Simulation summary

Q: What does r2SCAN+U give for Fe₅O₆ (No. 2)?
A: The modulus of elasticity in shear is 65 GPa and the Young's modulus is 167 GPa.